Task: estimate the DFT-r2SCAN result for KZn4Sb3O12 [R3] (remark: signs depend on the cell's orientation).
Answer: SHG tensor component d33 1.67 pm/V, SHG tensor component d11 0.91 pm/V, SHG tensor component d31 -0.88 pm/V and SHG tensor component d22 -0.32 pm/V

Q: What does DFT-r2SCAN give for Ti3Pd4Sb4 [I-42m] (remark: signs depend on the cell's orientation)?
A: The SHG tensor component d14 is -50.9 pm/V.

Q: What does DFT-r2SCAN give for BaAgPS4 [I-4] (remark: signs depend on the cell's orientation)?
A: The SHG tensor component d31 is 15.2 pm/V and the SHG tensor component d14 is 13.1 pm/V.

Task: estimate the DFT-r2SCAN result for ordered Sr0.5Ca0.5AlSiN3 [P1] (remark: signs depend on the cell's orientation).
Answer: SHG tensor component d11 3.40 pm/V, SHG tensor component d12 -1.82 pm/V, SHG tensor component d13 -1.02 pm/V, SHG tensor component d31 0.68 pm/V, SHG tensor component d16 0.35 pm/V and SHG tensor component d22 0.33 pm/V

Task: estimate the DFT-r2SCAN result for AgIn4GaSe8 [P-42m] (remark: signs depend on the cell's orientation).
Answer: SHG tensor component d14 -44.4 pm/V

Q: What does DFT-r2SCAN give for Zr3O3N2 [Cmc21] (remark: signs depend on the cell's orientation)?
A: The SHG tensor component d31 is -6.40 pm/V, the SHG tensor component d33 is 5.79 pm/V and the SHG tensor component d32 is 1.53 pm/V.

Q: What does DFT-r2SCAN give for sulvanite (Cu3VS4) (remark: signs depend on the cell's orientation)?
A: The SHG tensor component d14 is -3.74 pm/V.

Q: What does DFT-r2SCAN give for Re2O5(SO4)2 [Pba2] (remark: signs depend on the cell's orientation)?
A: The SHG tensor component d32 is 8.45 pm/V, the SHG tensor component d31 is 6.13 pm/V and the SHG tensor component d33 is -0.99 pm/V.

Q: What does DFT-r2SCAN give for Sc3GaO6 [Cmc21] (remark: signs depend on the cell's orientation)?
A: The SHG tensor component d33 is -2.88 pm/V, the SHG tensor component d31 is 1.65 pm/V and the SHG tensor component d32 is 1.20 pm/V.

Q: What does DFT-r2SCAN give for ordered GeTe0.25Se0.75 [Pmn21] (remark: signs depend on the cell's orientation)?
A: The SHG tensor component d33 is 1299 pm/V, the SHG tensor component d31 is -561 pm/V and the SHG tensor component d32 is -12.3 pm/V.

Q: What does DFT-r2SCAN give for Ag3TaTe2Se2 [Cmm2] (remark: signs depend on the cell's orientation)?
A: The SHG tensor component d31 is -9.80 pm/V, the SHG tensor component d33 is 8.54 pm/V and the SHG tensor component d32 is 1.24 pm/V.

Task: estimate the DFT-r2SCAN result for Li3GaSiO5 [Pna21] (remark: signs depend on the cell's orientation).
Answer: SHG tensor component d33 -0.60 pm/V, SHG tensor component d32 0.15 pm/V and SHG tensor component d31 -0.14 pm/V

Q: What does DFT-r2SCAN give for AlNb3(PO4)6 [R3] (remark: signs depend on the cell's orientation)?
A: The SHG tensor component d33 is -2.00 pm/V, the SHG tensor component d11 is -1.35 pm/V, the SHG tensor component d22 is 1.12 pm/V and the SHG tensor component d31 is 0.83 pm/V.

Task: estimate the DFT-r2SCAN result for stannite CuZn2GaS4 (remark: signs depend on the cell's orientation).
Answer: SHG tensor component d14 -8.07 pm/V

Task: estimate the DFT-r2SCAN result for SrAlON [Pca21] (remark: signs depend on the cell's orientation).
Answer: SHG tensor component d33 3.57 pm/V, SHG tensor component d32 -1.37 pm/V and SHG tensor component d31 -0.82 pm/V